First-principles data

Zn2HfZrN4 (P2/m) / LDA+U / unit cell volume 83.00 Å³ / number of formula units Z 1 / volume per atom 10.38 Å³
Fr₂SrNb₂O₇ (No. 12) / DFT (r2SCAN) / unit cell volume 410.2 Å³ / number of atoms in the cell 24
Cs₂Ac₂Ta₃NbO₁₄ (No. 99) / DFT (r2SCAN) / conventional cell volume (22 atoms) 353.1 Å³
WAg (No. 65) / PET-MAD-S 1.6 (machine-learned potential) / unit cell volume (4 atoms) 65.73 Å³
ThRh₂B₂C (No. 139) / DFT (r2SCAN) / unit cell volume 152.6 Å³ / number of formula units Z 2 / volume per atom 12.72 Å³
TiNbC₂ (No. 123) / DFT (LDA) / volume of the conventional unit cell 41.74 Å³ / number of atoms in the cell 4
HfZrTi2As2 (Cmcm) / DFT-PBEsol / unit-cell volume 408.2 Å³ / number of atoms in the cell 24
PtAgCu2 (R-3m) / PET-OMat-S (machine-learned potential) / volume of the unit cell (hexagonal axes, 12 atoms) 172.5 Å³ / volume per atom 14.38 Å³
ScAlO₃ (No. 74) / SevenNet-l3i5 (machine-learned potential) / volume of the unit cell (Z = 4) 195.5 Å³
Rh₂PdAl₃ (No. 123) / LAK / volume of the unit cell 84.16 Å³ / number of atoms in the cell 6
FrLiZnSe₂ (No. 119) / DFT (r2SCAN) / cell volume 267.4 Å³ / number of formula units Z 2
MnTcO₃ (No. 148) / r²SCAN+U / cell volume V (hexagonal axes) 339.6 Å³ / number of formula units Z 6
SrCu₂OSe (No. 63) / DFT (r2SCAN) / unit-cell volume 320.4 Å³ / number of atoms in the cell 20
MgZn2-type BaMg₂ / PET-MAD-S 1.6 (machine-learned potential) / cell volume V 414.7 Å³ / number of atoms in the cell 12 / volume per atom 34.56 Å³
Be₇C₂N₂ (No. 115) / r²SCAN+rVV10 / volume of the conventional unit cell (11 atoms) 74.58 Å³
V₂Pt₆B (No. 225) / DFT-PBEsol / conventional cell volume 509.3 Å³ / number of atoms in the cell 36